Simulation summary

formula, symmetry, theory, result
Ag₂CuSiSe₄, I-4, r²SCAN, resistivity times mean free path along worst axis 30.9 ×10⁻¹⁶ Ω m²
V₄Mo₃Pt, P4/mmm, r²SCAN, resistivity times mean free path along worst axis 15.2 ×10⁻¹⁶ Ω m²
Zr₆FeZn₂, P-62m, r²SCAN, resistivity times mean free path along worst axis 22.2 ×10⁻¹⁶ Ω m²; spin polarisation of current -18 %
MgNi3B2, P6422, r²SCAN, resistivity times mean free path along worst axis 57.0 ×10⁻¹⁶ Ω m²
Y₂ScGa, P4/mmm, r²SCAN, resistivity times mean free path along worst axis 64.4 ×10⁻¹⁶ Ω m²
SrPt₂In₂, I4/mmm, r²SCAN, resistivity times mean free path along worst axis 15.2 ×10⁻¹⁶ Ω m²
Ca4Zn2In, R-3m, r²SCAN, resistivity times mean free path along worst axis 22.0 ×10⁻¹⁶ Ω m²
Au2PbP2, Cmcm, r²SCAN, resistivity times mean free path along worst axis 19.4 ×10⁻¹⁶ Ω m²